[r2SCAN meta-GGA] CuAlGeSe4 (I-4): hole Frohlich coupling = 0.460, hole polaron binding = 15 meV, mean longitudinal polar phonon = 33 meV